DFT results

| Compound | Symmetry | Method | Cell volume [Å³] | Number of atoms in the cell | Volume per atom [Å³] |
|---|---|---|---|---|---|
| NbVSi | Pnma | r²SCAN | 175.7 | 12 | 14.64 |